Simulation summary

We ran DFT-r2SCAN on HfZnGa (space group P63/mmc) and found that its bare intraband plasma frequency ħω_p is 4.39 eV, its smallest principal value of unscreened ħω_p is 3.36 eV, its lowest plasmon excitation energy is 16.33 eV, its opaque-surface solar absorptance α_sol is 48 %, its visible light transmission (VLT) through a 10 nm film is 25 % and its hyperbolic bandwidth is 0.00 eV.

We ran MACE-MPA-0 (machine-learned potential) on EuMg5 (space group F-43m) and found that its heat of formation is -0.02 eV/atom.

We ran r²SCAN-L on Ir3Ge4 (space group R-3m) and found that its density of states N(E) averaged over approximately EF ± 0.2 eV is 0.347 states/eV per atom.

We ran DFT-HSE06 on a tin-on-germanium substitution in Si7C5Ge2 (space group Imm2) (site fraction 1/4) and found that its density of states N(E) averaged over approximately EF ± 0.4 eV is 0.100 states/eV per atom.

We ran HSE06 + spin-orbit coupling on electron transport in AsSe2 (space group C2/m) and found that its 600 K Seebeck coefficient when doped to 1e+18 carriers per cubic centimeter is -611 μV K⁻¹, its 600 K Seebeck coefficient when doped to 1e+19 carriers per cubic centimeter is -414 μV K⁻¹, its 600 K Seebeck coefficient when doped to 1e+20 carriers per cubic centimeter is -223 μV K⁻¹ and its 600 K Seebeck coefficient when doped to 1e+21 carriers per cubic centimeter is -72 μV K⁻¹.

We ran DFT-r2SCAN on SrCa4Rh2 (space group Ima2) and found that its mean Bader charge on strontium atoms is 1.00 e, its mean Bader charge on calcium atoms is 0.99 e and its mean Bader charge on rhodium atoms is -2.48 e.

When interstitial silicon in breyite (CaSiO3) (under the most favorable growth conditions for the defect) is calculated with r²SCAN with HSE06 band edges, the formation energy (charge -2, Fermi level at VBM) is 14.75 eV.

We ran r²SCAN+rVV10 on LiHgSBr (space group Pmma) and found that its principal EFG component Vzz at the Li site is 0.062 ×10²¹ V/m², its quadrupole asymmetry parameter for lithium is 0.57, its Li NQCC (absolute value) is 0.060 MHz, its highest nuclear quadrupole resonance frequency of lithium is 0.031 MHz, its principal EFG component Vzz at the S site is -14.5 ×10²¹ V/m² and its quadrupole asymmetry parameter for sulfur is 0.37.

We ran r²SCAN with HSE06 band edges on a nitrogen-on-oxygen substitution in Li4UO5 (space group I4/m) (on the 2b lattice site at 0, 0, 0.5) and found that its (0/+) thermodynamic transition level above the valence band edge is 1.05 eV, its (0/+) thermodynamic transition level below the conduction band edge is 2.98 eV, its (−/0) thermodynamic transition level above the valence band edge is 1.66 eV and its (−/0) thermodynamic transition level below the conduction band edge is 2.37 eV.

When BiSbOS2 (space group P4/nmm) (+1.5% biaxial strain parallel to (001)) is calculated with r²SCAN+D3(BJ), the computed electronic band gap is 0.39 eV.

When SrCoN3 (space group C2/m) (T = 300 K) is calculated with DFT-r2SCAN, the volumetric heat capacity at constant volume is 1.89 MJ/(m³ K).

When TiNbWAl (space group P4mm) is calculated with PET-MAD-S 1.6 (machine-learned potential), the Hill shear modulus is 64.99 GPa, the Young's modulus (Voigt–Reuss–Hill average) is 170.0 GPa, the second-order elastic constant C11 is 221.3 GPa, the second-order elastic constant C12 is 114.1 GPa, the second-order elastic constant C13 is 112.8 GPa and the second-order elastic constant C33 is 206.3 GPa.

We ran DFT-PBEsol on the (010) surface of La2OS2 (space group Cmc21) (7.6 Å film) and found that its surface energy per unit area is 0.84 J/m².

When Tl2SnCl6 (space group Fm-3m) is calculated with r²SCAN+rVV10, the vibrational free energy F_vib at T = 50 K is 22 meV atom⁻¹, the vibrational free energy F_vib at T = 100 K is 14 meV atom⁻¹, the vibrational free energy F_vib at T = 200 K is -16 meV atom⁻¹, the vibrational free energy F_vib at T = 298 K is -58 meV atom⁻¹, the vibrational free energy F_vib at T = 600 K is -228 meV atom⁻¹ and the vibrational free energy F_vib at T = 1000 K is -513 meV atom⁻¹.

We ran DFT-PBEsol on AgGaS2 (space group R-3m) and found that its B0 is 73 GPa. Experiment gives AgGaS2 (chalcopyrite, I-42d) a bulk modulus of 60 GPa.

We ran DFT-r2SCAN on Ag3BiCd2O6 (space group C2/m) and found that its heat of formation is -0.81 eV/atom.